[BEEF-vdW] LuNi₅ (#191): unit cell volume = 81.42 Å³, number of atoms in the cell = 6
[r²SCAN] ZrTiPdAu (#99): unit cell volume (Z = 1) = 71.00 Å³
[MACE-MPA-0 (machine-learned potential)] TiTa₂Si₆ (#21): unit cell volume (Z = 2) = 258.1 Å³
[r²SCAN+rVV10] LiPb₂Br₆ (#58): unit cell volume = 569.5 Å³, number of atoms in the cell = 18, volume per atom = 31.64 Å³
[PBE] columbium carbide (NbC) (#194): unit cell volume = 45.10 Å³, number of formula units Z = 2, volume per atom = 11.28 Å³
[SG4] PdCd (#62): unit cell volume = 133.4 Å³, number of formula units Z = 4
[HSE06+D3] NaPS₂ (#11): unit cell volume (8 atoms) = 179.4 Å³
[MACE-MPA-0 (machine-learned potential)] ordered Rb₀.₅Li₀.₅Cl (#63): unit cell volume = 449.1 Å³, number of atoms in the cell = 16
[r²SCAN] BaCr₃S₃ (#176): unit cell volume = 287.0 Å³, number of atoms in the cell = 14, volume per atom = 20.50 Å³
[r²SCAN] VHg₂Ga (#123): unit cell volume (Z = 1) = 70.72 Å³, volume per atom = 17.68 Å³
[LDA] SrCu4P2 (R-3m): unit cell volume (hexagonal axes, Z = 3) = 311.8 Å³
[r²SCAN+D4] RbBeAs (#194): unit cell volume (6 atoms) = 145.6 Å³
[MACE-MPA-0 (machine-learned potential)] BaIrNiCu (#160): unit cell volume (hexagonal axes) = 262.1 Å³, number of formula units Z = 3, volume per atom = 21.84 Å³
[r²SCAN] BaPt₂AlSn (#11): unit cell volume = 229.0 Å³, number of atoms in the cell = 10
[PBEsol] CoPtPd₂ (#47): unit cell volume (Z = 1) = 55.40 Å³, volume per atom = 13.85 Å³
[r²SCAN] KNF₅ (#2): unit cell volume (14 atoms) = 241.8 Å³
[r²SCAN] Zr₃Sb₄ (#139): unit cell volume (14 atoms) = 333.3 Å³
[PBE+D3(BJ)] HfPI (#156) (remark: doubtful): unit cell volume = 78.16 Å³, number of atoms in the cell = 3
[PET-MAD-S 1.6 (machine-learned potential)] RbKMg₂BiSb (#39): unit cell volume (Z = 8) = 1619 Å³
[LDA] ordered Sn₀.₂Si₀.₈C (#156): unit cell volume = 112.4 Å³, number of atoms in the cell = 10, volume per atom = 11.24 Å³
[r²SCAN] Sc₂SnP (#63): unit cell volume (16 atoms) = 343.4 Å³
[r²SCAN+rVV10] Rb₂HfO₃ (#63): unit cell volume (24 atoms) = 454.3 Å³
[r²SCAN+rVV10] Cs3ScICl5 (C2/c): unit cell volume (Z = 8) = 2789 Å³
[PET-OMAD-S (machine-learned potential)] Hf₂Zr₃TiN₆ (#156): unit cell volume = 135.0 Å³, number of formula units Z = 1, volume per atom = 11.25 Å³
[PBE] Dy₂Ni₂P₃ (#63): unit cell volume (Z = 4) = 446.9 Å³
[PBE] ErIr₃Si₂ (#74): unit cell volume = 387.1 Å³, number of formula units Z = 4, volume per atom = 16.13 Å³
[MACE-MPA-0 (machine-learned potential)] Y₅Pb₂O₁₂ (#12): unit cell volume (38 atoms) = 562.2 Å³, volume per atom = 14.79 Å³
[r²SCAN] Cs4PdPtTe4 (C2/m): unit cell volume = 779.2 Å³, number of atoms in the cell = 20
[r²SCAN] Ba₂Al₄Ge₃Si (#115): unit cell volume = 228.2 Å³, number of formula units Z = 1, volume per atom = 22.82 Å³
[PET-MAD-S 1.6 (machine-learned potential)] Zn₂InPN₄ (#31): unit cell volume (16 atoms) = 184.3 Å³
[PBEsol] MnZnO2 (I41/amd): unit cell volume = 162.9 Å³, number of formula units Z = 4
[r²SCAN+rVV10] InGeS₃ (#162): unit cell volume (Z = 2) = 224.9 Å³